Calculated properties

Calculations on the (0 1 0) surface plane of MoPd5 (Cmmm) (5.8 Å slab) with r²SCAN yield an average DOS within approximately ±0.2 eV of the Fermi level of 1.009 states/eV per atom.

With r2SCAN-L, we obtain for Ir3Rh5 (P4/mmm) an average DOS within approximately ±0.2 eV of the Fermi level of 1.181 states/eV per atom.

With LDA, we obtain for ReB2-type RuB2 (P63/mmc) (-1% uniaxial strain along [0001]) an average DOS within approximately ±0.2 eV of the Fermi level of 0.342 states/eV per atom, a ΔE vs. the undeformed cell of 2.247 meV atom⁻¹ and a uniaxial tensile stress (negative in compression) of -8.182 GPa.

Calculations on CaZn2Ga4 (I4/mmm) with PBEsol yield an average DOS within approximately ±0.2 eV of the Fermi level of 0.297 states/eV per atom.

With WC, we obtain for hexagonal Pd2Ge (P-62m) an average DOS within approximately ±0.2 eV of the Fermi level of 0.251 states/eV per atom.

Calculations on Ru2CoCuAl2 (P4/mmm) with LDA yield an average DOS within approximately ±0.2 eV of the Fermi level of 1.088 states/eV per atom.

With WC, we obtain for C40 TaSi2 (P6422) an average DOS within approximately ±0.2 eV of the Fermi level of 0.351 states/eV per atom.

Calculations on the (0 0 1) surface plane of Ta3Mo (P4/nmm) (13.0 Å slab) with HSE06 yield an average DOS within approximately ±0.2 eV of the Fermi level of 0.628 states/eV per atom.

Calculations on SrWAs3 (C2/m) with PBEsol yield an average DOS within approximately ±0.2 eV of the Fermi level of 0.433 states/eV per atom.

With r²SCAN, we obtain for Ga3Ge2 (R-3m) an average DOS within approximately ±0.2 eV of the Fermi level of 0.360 states/eV per atom.

With r²SCAN, we obtain for the (100) surface of ScHfSn (P4/nmm) (6.3 Å film) an average DOS within approximately ±0.2 eV of the Fermi level of 1.137 states/eV per atom.

With LDA, we obtain for CaTiPt2Ga (I-4m2) an average DOS within approximately ±0.2 eV of the Fermi level of 0.888 states/eV per atom.

With HSE06+D3(BJ), we obtain for SiP (silicon phosphide) (P63mc) an average DOS within approximately ±0.2 eV of the Fermi level of 0.242 states/eV per atom, a mean carrier speed at the Fermi energy of 8.660 10⁵ m/s and a total energy with respect to the R-3m structure of 199.8 meV atom⁻¹.

Calculations on the (11-20) surface plane of BaRhCu2 (R3m) (8.6 Å slab) with HSE06 yield an average DOS within approximately ±0.2 eV of the Fermi level of 0.372 states/eV per atom.

With PBEsol, we obtain for Ni6Ge2Si (P-62m) an average DOS within approximately ±0.2 eV of the Fermi level of 0.357 states/eV per atom.

Calculations on Nb2Ni2GeSi (P4mm) with r2SCAN-L yield an average DOS within approximately ±0.2 eV of the Fermi level of 0.834 states/eV per atom.